Researchers measured MoC (η, hexagonal, P63/mmc, Z = 6, phase in sintered diamond-Mo composite, X-ray diffraction) and found that its unit-cell volume is 113.2 Å³, or 9.43 Å³ per atom.
When SrI2(H2O)6 (J1_3 type, P321, 21 atoms per cell) is measured, the unit-cell volume is 271 Å³, or 12.90 Å³ per atom.